DFT results

Task: estimate the r2SCAN result for IrHfAs (Pnma, No. 62).
Answer: magnetic moment per formula unit 0.00 μB